Calculated properties

At the WC level, NaTl-type LiZn (space group Fd-3m) shows a DOS within ~0.2 eV of EF of 0.305 states/eV per atom and a ⟨vF⟩ of 10.13 10⁵ m/s. According to DFT-PBE, a (110) surface slab of TlNa (≈8-Å-thick layer) has a DOS within ~0.2 eV of EF of 0.669 states/eV per atom.